DFT results

When Au1 Co1 Rh1 in #129 is calculated with GGA-PBEsol (remark: doubtful), the magnetocrystalline anisotropy energy E_MCA (positive favors an easy axis) is -0.022 meV per atom and the K_MCA (> 0 for an easy axis) is -0.257 MJ/m³.
We ran GGA-PBEsol on Fe2 Nb1 Pt1 in #123 (remark: doubtful) and found that its magnetocrystalline anisotropy energy E_MCA (positive favors an easy axis) is 0.354 meV per atom and its K_MCA (> 0 for an easy axis) is 4.279 MJ/m³.